Calculated properties

Formula, Space group, Case, measured, Functional, Remark, Result
chalcopyrite MgSiAs2, -, -, -, r2SCAN, -, density 3.59 g/cm3; energy above the convex hull of competing phases -21 meV per atom; cohesive energy 3.45 eV atom⁻¹
B2NP, "I-42d, No. 122", "ε_[100] = +2%, uniaxial", -, GFN1-xTB (tight binding), -, theoretical bandgap 2.76 eV
Sc3SnB, "Pm-3m, No. 221", "neutral V_Sn defect, Sn-rich growth conditions", -, r2SCAN, -, unrelaxed defect formation energy 4.80 eV; variation of the total magnetic moment 0.0 Bohr magnetons
MnFeInGa, Pmmm, -2% biaxial strain in the (010) plane, -, HSE06, -, magnetization M 1.67 μ_B/atom
Ti3B4, Immm, -, -, r2SCAN, -, mean αL (1000 K) 8.1 ppm/K; mean αL (1300 K) 8.3 ppm/K
NiAl0.233Ga0.767, "Pm-3m, No. 221", random solid solution, -, r2SCAN, -, cell volume per atom 11.9 Å³ per atom
cubic Y2O3, "Ia-3, No. 206", Ca_Y-V_Y complex, -, PBE0, the host may rearrange around Ca_Y–v_Y(+1); the host may rearrange around Ca_Y–v_Y(0), (+/0) charge transition level above the VBM 1.23 eV
bilayer SbAsO3, -, -, -, r2SCAN+rVV10, this method failed a lab check: normal stiffness, normal stiffness 73.6 GPa/nm
GaBr3, "P2_1/c, No. 14", -, GaBr3 (phase not stated): formation enthalpy -386.6 kJ/mol (298 K), B3LYP, it relaxed far from the starting structure, formation energy per atom -0.98 eV atom⁻¹
Y2MgGa, "P4/mmm, No. 123", -, -, r2SCAN, -, g(EF) 0.50 per eV per atom
antiperovskite Fe3PtN, -, -, -, PBEsol, without LO-TO splitting, ω_max(Γ) 626 1/cm
Mg2Rh3Sb2, R3m, -, -, r2SCAN, -, cell volume per atom 17.3 Å³ per atom
HoMgNi2As2, "P6_3/mmc, No. 194", -, -, r2SCAN, -, modulus of elasticity in shear 55 GPa; Young's modulus 141 GPa
BaLa2Te4, "Cmcm, No. 63", -, -, r2SCAN+rVV10, -, a-axis electron effective mass 0.31 m_e; effective mass of electrons along the crystallographic b axis 0.70 m_e; me* along c 1.3 m_e
Ti8CN4, "R-3m, No. 166", -, -, r2SCAN, -, average partial charge on titanium by Bader partitioning 1.24 e; average partial charge on carbon by Bader partitioning -2.25 e; average partial charge on nitrogen by Bader partitioning -1.91 e
C6H16Cu2N2O12, "P-1, No. 2", -, -, r2SCAN+rVV10, -, stiffness coefficient c24 4.2 GPa; stiffness coefficient c25 -4.4 GPa; stiffness coefficient c26 4.6 GPa; stiffness coefficient c34 9.7 GPa; stiffness coefficient c35 -19.1 GPa; stiffness coefficient c36 -7.7 GPa